First-principles data

formula, symmetry, method, result
MgAl2, I41/amd, r²SCAN, unit-cell volume 426.2 Å³; number of formula units Z 8
Ca3Mg2Al4Si4P2, C2/m, r²SCAN, unit cell volume 639.0 Å³; number of formula units Z 2
CuIn2AlO5, P3m1, rev-vdW-DF2, unit cell volume (9 atoms) 109.6 Å³
Ag3Al, Pm-3m, optB88-vdW, volume of the conventional unit cell 68.61 Å³; number of formula units Z 1
LaGeH, Cmcm, r²SCAN, cell volume 222.5 Å³; number of atoms in the cell 12; volume per atom 18.54 Å³
RbLuHfO4, Pnma, HSEsol, conventional cell volume 395.4 Å³; number of atoms in the cell 28; volume per atom 14.12 Å³
Tl3Y3HfTe8, R-3m, r²SCAN+rVV10, cell volume V (hexagonal axes) 1584 Å³; number of formula units Z 3; volume per atom 35.20 Å³
PbCuO2Cl, Cmcm, r²SCAN, unit-cell volume (Z = 4) 357.4 Å³
In2NP, P-6m2, vdW-DF-cx, unit cell volume (Z = 1) 96.86 Å³
LiMgBO3, C2/c, MACE-MPA-0 (machine-learned potential), unit cell volume (Z = 4) 227.5 Å³
Sn4H6Cl10Ge4, P-1, HSE06+D3, conventional cell volume 644.6 Å³; number of atoms in the cell 24
Pb2Hg2Se3Te, R3m, SOGGA, unit cell volume (hexagonal axes) 822.4 Å³; number of formula units Z 3; volume per atom 34.27 Å³
SrCa3Hg2Ge2, P-4m2, LDA, cell volume 194.7 Å³; number of formula units Z 1
KLiMoO4, I-4, HSE, unit cell volume (14 atoms) 268.8 Å³
KCrS2, R-3m, GGA-PBE, "volume of the unit cell (hexagonal axes, Z = 3) 247.6 Å³"
SrSnP, P4/nmm, r²SCAN, cell volume V (Z = 2) 172.4 Å³
TaNbCo2Si4, P-4m2, GGA-PBEsol, cell volume 104.6 Å³; number of formula units Z 1
Pb4SnS5, C2/m, PET-OMAD-S (machine-learned potential), cell volume V (Z = 2) 505.9 Å³; volume per atom 25.30 Å³
Hg3In3As2PSe3, Cm, PET-OMat-S (machine-learned potential), volume of the unit cell (24 atoms) 710.7 Å³
Ti2In5, P4/mbm, r²SCAN, unit cell volume 302.0 Å³; number of formula units Z 2; volume per atom 21.57 Å³
La2PtO4, I4/mmm, MACE-MPA-0 (machine-learned potential), unit cell volume (14 atoms) 216.9 Å³; volume per atom 15.49 Å³
LiNi3Si2O8, R-3m, r²SCAN+U, unit cell volume (hexagonal axes) 380.5 Å³; number of atoms in the cell 42
TlPb3Cu2GaSiO8, P-1, r²SCAN+U, volume of the unit cell 557.8 Å³; number of formula units Z 2
LaAg2InO4, P-3m1, LDA, cell volume V 133.7 Å³; number of atoms in the cell 8
Co4Ag, R-3m, GGA-PBEsol, conventional cell volume (hexagonal axes) 177.0 Å³; number of atoms in the cell 15
Ir, R-3m, r²SCAN, unit cell volume (hexagonal axes) 88.92 Å³; number of atoms in the cell 6; volume per atom 14.82 Å³
AlIn3, Pm-3m, GGA-PBEsol, unit cell volume 94.30 Å³; number of atoms in the cell 4; volume per atom 23.58 Å³
MnNi5Ga4, P4/mmm, GGA-PBEsol, cell volume V (10 atoms) 119.3 Å³
NbNi7, P-6m2, HSE, cell volume V 89.66 Å³; number of formula units Z 1
YPb2SbO6, C2/m, r²SCAN+SOC, unit-cell volume 287.0 Å³; number of atoms in the cell 20
HfZr4Ag, P4/mmm, GGA-PBEsol, unit cell volume (Z = 1) 126.8 Å³
TaNb2WMo4, P2/m, r²SCAN+SOC, volume of the conventional unit cell 131.4 Å³; number of atoms in the cell 8; volume per atom 16.43 Å³